First-principles data

crystal & space group & case & experimental value & theory & remark & result \\
\hline
half-Heusler LiAlSi & - & for T = 600 K & - & r2SCAN meta-GGA & - & lattice thermal conductivity 9.3 W/(m K); isotopically pure lattice thermal conductivity 9.4 W/(m K); lattice thermal conductivity in 100 nm grains 6.8 W/(m K); lattice thermal diffusivity 4.1 mm²/s; isochoric heat capacity 2.29 MJ/(m³ K); heat capacity weighted anharmonic linewidth percent of frequency 1.8 \\
SrCaZnF6 & P-31c & at 300 K & - & r2SCAN meta-GGA & - & lattice thermal conductivity 2.2 W/(m K); isotopically pure lattice thermal conductivity 2.2 W/(m K); lattice thermal conductivity in 100 nm grains 1.9 W/(m K); lattice thermal diffusivity 0.92 mm²/s; isochoric heat capacity 2.37 MJ/(m³ K); heat capacity weighted anharmonic linewidth percent of frequency 4.3 \\
Ca$_{2}$NI & P6$_{3}$/mmc, hexagonal & for T = 300 K & - & r2SCAN meta-GGA & - & lattice thermal conductivity 4.2 W/(m K); isotopically pure lattice thermal conductivity 4.2 W/(m K); lattice thermal conductivity in 100 nm grains 3.0 W/(m K); lattice thermal diffusivity 2.5 mm²/s; isochoric heat capacity 1.66 MJ/(m³ K); heat capacity weighted anharmonic linewidth percent of frequency 3.4 \\
IrSbSe$_{4}$ & C2/m, monoclinic & for T = 600 K & - & r2SCAN+rVV10 & - & lattice thermal conductivity 8.0 W/(m K); isotopically pure lattice thermal conductivity 8.1 W/(m K); lattice thermal conductivity in 100 nm grains 5.5 W/(m K); lattice thermal diffusivity 4.7 mm²/s; isochoric heat capacity 1.71 MJ/(m³ K); heat capacity weighted anharmonic linewidth percent of frequency 1.2 \\
SrRuTeO$_{6}$ & P312, trigonal & for T = 600 K & - & r2SCAN meta-GGA & - & lattice thermal conductivity (a) 3.1 W/(m K); lattice thermal conductivity (b) 3.1 W/(m K); lattice thermal conductivity (c) 1.6 W/(m K) \\
HfFeRhAl & F-43m & at 600 K & - & r2SCAN meta-GGA & - & lattice thermal conductivity 8.9 W/(m K); isotopically pure lattice thermal conductivity 9.0 W/(m K); lattice thermal conductivity in 100 nm grains 5.5 W/(m K); lattice thermal diffusivity 3.2 mm²/s; isochoric heat capacity 2.81 MJ/(m³ K); heat capacity weighted anharmonic linewidth percent of frequency 1.0 \\
ZnMn$_{3}$Cr$_{8}$S$_{16}$ & R3m, rhombohedral & for T = 300 K & - & r2SCAN meta-GGA & - & lattice thermal conductivity 15 W/(m K); isotopically pure lattice thermal conductivity 16 W/(m K); lattice thermal conductivity in 100 nm grains 6.7 W/(m K); lattice thermal diffusivity 7.7 mm²/s; isochoric heat capacity 2.00 MJ/(m³ K); heat capacity weighted anharmonic linewidth percent of frequency 0.60 \\
La(CN$_{2}$)Br & P2$_{1}$/m, monoclinic & for T = 600 K & - & r2SCAN meta-GGA & - & lattice thermal conductivity 1.9 W/(m K); isotopically pure lattice thermal conductivity 1.9 W/(m K); lattice thermal conductivity in 100 nm grains 1.7 W/(m K); lattice thermal diffusivity 0.91 mm²/s; isochoric heat capacity 2.12 MJ/(m³ K); heat capacity weighted anharmonic linewidth percent of frequency 4.8 \\
Ti$_{2}$V$_{4}$O$_{9}$ & P$\bar{3}$c1, trigonal & for T = 300 K & - & r2SCAN+U & - & lattice thermal conductivity 15 W/(m K); isotopically pure lattice thermal conductivity 15 W/(m K); lattice thermal conductivity in 100 nm grains 8.5 W/(m K); lattice thermal diffusivity 5.0 mm²/s; isochoric heat capacity 3.02 MJ/(m³ K); heat capacity weighted anharmonic linewidth percent of frequency 1.0 \\
Ga$_{2}$Si$_{2}$O$_{7}$ & P2$_{1}$/c, monoclinic & for T = 600 K & - & r2SCAN meta-GGA & - & lattice thermal conductivity (a) 5.2 W/(m K); lattice thermal conductivity (b) 5.2 W/(m K); lattice thermal conductivity (c) 4.5 W/(m K) \\
Zn$_{2}$Sn$_{3}$O$_{8}$ & C2/m, monoclinic & for T = 600 K & - & r2SCAN meta-GGA & - & lattice thermal conductivity 8.4 W/(m K); isotopically pure lattice thermal conductivity 8.5 W/(m K); lattice thermal conductivity in 100 nm grains 4.9 W/(m K); lattice thermal diffusivity 2.7 mm²/s; isochoric heat capacity 3.11 MJ/(m³ K); heat capacity weighted anharmonic linewidth percent of frequency 2.8 \\
PdSe6Br2 & P-1 & at 300 K & - & r2SCAN+rVV10 & - & lattice thermal conductivity 1.3 W/(m K); isotopically pure lattice thermal conductivity 1.3 W/(m K); lattice thermal conductivity in 100 nm grains 1.1 W/(m K); lattice thermal diffusivity 0.88 mm²/s; isochoric heat capacity 1.48 MJ/(m³ K); heat capacity weighted anharmonic linewidth percent of frequency 1.9 \\
AsS$_{2}$ & P2$_{1}$, monoclinic & for T = 300 K & - & r2SCAN+rVV10 & - & lattice thermal conductivity (a) 1.7 W/(m K); lattice thermal conductivity (b) 1.2 W/(m K); lattice thermal conductivity (c) 1.9 W/(m K) \\
SrNi(SO4)2 & R-3 & at 600 K & - & r2SCAN+U & - & lattice thermal conductivity (a) 1.6 W/(m K); lattice thermal conductivity (b) 1.6 W/(m K); lattice thermal conductivity (c) 1.1 W/(m K) \\
LiPbP$_{3}$O$_{9}$ & P$\bar{1}$, triclinic & for T = 300 K & - & r2SCAN meta-GGA & - & lattice thermal conductivity (b) 1.1 W/(m K); lattice thermal conductivity (c) 0.90 W/(m K) \\
BaMg$_{2}$Sb$_{2}$ & I4/mmm, tetragonal & for T = 600 K & - & r2SCAN+rVV10 & - & lattice thermal conductivity (a) 1.3 W/(m K); lattice thermal conductivity (b) 1.3 W/(m K); lattice thermal conductivity (c) 0.64 W/(m K) \\
BaMgAsF & P4/nmm & at 300 K & - & r2SCAN meta-GGA & - & lattice thermal conductivity (a) 6.4 W/(m K); lattice thermal conductivity (b) 6.4 W/(m K); lattice thermal conductivity (c) 2.7 W/(m K) \\
Ba$_{2}$MgS$_{3}$ & Pnma, orthorhombic & for T = 600 K & - & r2SCAN+rVV10 & - & lattice thermal conductivity (a) 1.1 W/(m K); lattice thermal conductivity (b) 1.7 W/(m K); lattice thermal conductivity (c) 0.94 W/(m K) \\
CuHg$_{2}$GaSe$_{4}$ & I$\bar{4}$2m, tetragonal & for T = 300 K & - & r2SCAN+rVV10 & - & lattice thermal conductivity (a) 1.2 W/(m K); lattice thermal conductivity (b) 1.2 W/(m K); lattice thermal conductivity (c) 0.63 W/(m K) \\
BaBPO5 & P3121 & at 600 K & - & r2SCAN meta-GGA & - & lattice thermal conductivity 1.6 W/(m K); isotopically pure lattice thermal conductivity 1.7 W/(m K); lattice thermal conductivity in 100 nm grains 1.5 W/(m K); lattice thermal diffusivity 0.60 mm²/s; isochoric heat capacity 2.72 MJ/(m³ K); heat capacity weighted anharmonic linewidth percent of frequency 5.4 \\
CuFe$_{2}$InSe$_{4}$ & I$\bar{4}$2m, tetragonal & for T = 300 K & - & r2SCAN meta-GGA & - & lattice thermal conductivity 7.7 W/(m K); isotopically pure lattice thermal conductivity 7.8 W/(m K); lattice thermal conductivity in 100 nm grains 3.7 W/(m K); lattice thermal diffusivity 4.6 mm²/s; isochoric heat capacity 1.68 MJ/(m³ K); heat capacity weighted anharmonic linewidth percent of frequency 1.7 \\
ZnAs$_{2}$ & P2$_{1}$/c, monoclinic & for T = 600 K & - & r2SCAN meta-GGA & - & lattice thermal conductivity 4.8 W/(m K); isotopically pure lattice thermal conductivity 4.9 W/(m K); lattice thermal conductivity in 100 nm grains 2.6 W/(m K); lattice thermal diffusivity 2.8 mm²/s; isochoric heat capacity 1.75 MJ/(m³ K); heat capacity weighted anharmonic linewidth percent of frequency 2.4 \\
defect chalcopyrite ZnGa$_{2}$Te$_{4}$ & - & for T = 600 K & - & r2SCAN+rVV10 & - & lattice thermal conductivity 2.6 W/(m K); isotopically pure lattice thermal conductivity 2.7 W/(m K); lattice thermal conductivity in 100 nm grains 1.8 W/(m K); lattice thermal diffusivity 1.9 mm²/s; isochoric heat capacity 1.36 MJ/(m³ K); heat capacity weighted anharmonic linewidth percent of frequency 2.2 \\
Mn$_{2}$VSbO$_{6}$ & P2$_{1}$/c, monoclinic & for T = 300 K & - & r2SCAN+U & - & lattice thermal conductivity 4.9 W/(m K); isotopically pure lattice thermal conductivity 4.9 W/(m K); lattice thermal conductivity in 100 nm grains 3.5 W/(m K); lattice thermal diffusivity 1.6 mm²/s; isochoric heat capacity 2.98 MJ/(m³ K); heat capacity weighted anharmonic linewidth percent of frequency 2.4 \\
eta-Mn$_{3}$N$_{2}$ & I4/mmm, tetragonal & for T = 600 K & - & r2SCAN meta-GGA & metallic, and in good metals electrons carry most of the heat; by PBEsol, their part is 12 W/(m K) at 300 K; the lattice part leaves out scattering by electrons, so may be too high & lattice thermal conductivity (a) 9.2 W/(m K); lattice thermal conductivity (b) 9.2 W/(m K); lattice thermal conductivity (c) 8.1 W/(m K) \\
SrBi$_{2}$O$_{6}$ & P6$_{3}$/mcm, hexagonal & for T = 600 K & - & r2SCAN meta-GGA & - & lattice thermal conductivity (a) 3.4 W/(m K); lattice thermal conductivity (b) 3.4 W/(m K); lattice thermal conductivity (c) 1.7 W/(m K) \\
Ge$_{2}$P$_{2}$S$_{6}$ & P2$_{1}$/c, monoclinic & for T = 300 K & - & r2SCAN meta-GGA & - & lattice thermal conductivity (a) 2.8 W/(m K); lattice thermal conductivity (b) 0.95 W/(m K); lattice thermal conductivity (c) 1.7 W/(m K) \\
CuAu-ordered Ga2SbAs & P-4m2 & at 600 K & - & r2SCAN+rVV10 & - & lattice thermal conductivity 12 W/(m K); isotopically pure lattice thermal conductivity 12 W/(m K); lattice thermal conductivity in 100 nm grains 6.1 W/(m K); lattice thermal diffusivity 7.3 mm²/s; isochoric heat capacity 1.61 MJ/(m³ K); heat capacity weighted anharmonic linewidth percent of frequency 1.4 \\
AgMnO2 & C2/m & at 300 K & - & r2SCAN+U & - & lattice thermal conductivity (a) 8.9 W/(m K); lattice thermal conductivity (b) 34 W/(m K); lattice thermal conductivity (c) 26 W/(m K) \\
CoAl$_{2}$Cr$_{3}$S$_{8}$ & R3m, rhombohedral & for T = 600 K & - & r2SCAN meta-GGA & - & lattice thermal conductivity (a) 6.3 W/(m K); lattice thermal conductivity (b) 6.3 W/(m K); lattice thermal conductivity (c) 5.2 W/(m K) \\
AgGaGeS$_{4}$ & I$\bar{4}$, tetragonal & for T = 300 K & AgGaGeS4 (Fdd2): thermal conductivity 0.399 W/(m K) (single crystal, 298 K) & r2SCAN meta-GGA & - & lattice thermal conductivity 2.7 W/(m K); isotopically pure lattice thermal conductivity 2.7 W/(m K); lattice thermal conductivity in 100 nm grains 1.6 W/(m K); lattice thermal diffusivity 1.6 mm²/s; isochoric heat capacity 1.63 MJ/(m³ K); heat capacity weighted anharmonic linewidth percent of frequency 2.0 \\
SrY$_{2}$Se$_{4}$ & Cmcm, orthorhombic & for T = 600 K & - & r2SCAN+rVV10 & - & lattice thermal conductivity (a) 1.3 W/(m K); lattice thermal conductivity (b) 1.1 W/(m K); lattice thermal conductivity (c) 0.91 W/(m K) \\